First-principles data

Compound	Symmetry	Functional	Remark	Result
tetragonal Mn$_{4}$Al$_{4}$Si$_{3}$Ge	I4mm, no. 107	DFT (PBEsol)	-	cell volume 331.8 Å³; number of formula units Z 2; volume per atom 13.82 Å³
tetragonal Ag$_{2}$Au$_{2}$SnSb	P4mm, no. 99	PET-MAD-S 1.6 (machine-learned potential)	-	cell volume (Z = 1) 124.0 Å³; volume per atom 20.67 Å³
orthorhombic ZnAlPSe	Pmn2$_{1}$, no. 31	DFT (r2SCAN)	-	cell volume (Z = 2) 180.2 Å³
cubic VNi$_{2}$Pb	Fm$\bar{3}$m, no. 225	PET-OMat-S (machine-learned potential)	-	cell volume 232.7 Å³; number of atoms in the cell 16
rhombohedral PbCdSe$_{2}$	R$\bar{3}$m, no. 166	DFT (r2SCAN)	-	cell volume (hexagonal axes) 313.3 Å³; number of atoms in the cell 12
tetragonal Ni$_{2}$ZrSi$_{2}$	I4/mmm, no. 139	DFT (r2SCAN)	-	cell volume (Z = 2) 135.6 Å³; volume per atom 13.56 Å³
Ca2N	R-3m	optB88-vdW	-	cell volume (hexagonal axes) 210.8 Å³; number of formula units Z 3
orthorhombic AlSnCu	Ima2, no. 46	DFT (PBEsol)	-	cell volume (Z = 4) 205.7 Å³
monoclinic Fe$_{4}$TeSe$_{3}$S$_{4}$	Cm, no. 8	PET-OMat-S (machine-learned potential)	-	cell volume 382.1 Å³; number of formula units Z 2
tetragonal AuO$_{4}$I	I$\bar{4}$2m, no. 121	PBE+D3(BJ)	doubtful	cell volume (Z = 2) 192.5 Å³
monoclinic MgAg$_{8}$Sn$_{2}$	C2/m, no. 12	DFT (r2SCAN)	-	cell volume (22 atoms) 409.4 Å³; volume per atom 18.61 Å³
orthorhombic Al$_{3}$B$_{2}$P$_{5}$	Imm2, no. 44	DFT (r2SCAN)	-	cell volume (20 atoms) 332.8 Å³